{"formula": "tetragonal Ba2AgIn7", "sg": "P-4m2, tetragonal", "xc": "r²SCAN", "cell volume per atom [Å3/atom]": 29}
{"formula": "orthorhombic K2CaCl4", "sg": "Pbam, orthorhombic", "xc": "r²SCAN+rVV10", "E_hull [meV/atom]": 1, "cohesive energy E_c [eV per atom]": 3.86, "mass density [g cm⁻³]": 2.14}